[rMS-RPBEl] Cu₂HgSiS₂Se₂ (Fmm2), (110)-oriented surface, 13.9 Å thick film: conduction band minimum below the vacuum level = 5.19 eV
[HSE12] AuCoF₆ (P1̄), two-dimensional structure, 2L: conduction band minimum below the vacuum level = 6.94 eV
[r2SCAN+D4] Cd₃HgS₃Se (Cm), (010)-oriented surface, 6.3 Å thick film: conduction band minimum below the vacuum level = 4.06 eV
[HSE06 hybrid DFT] HgBeS₂ (I4̄2d), (102)-oriented surface, S-terminated, with Hg₂Be₂S₂ beneath, from the bulk band edges: conduction band minimum below the vacuum level = 4.13 eV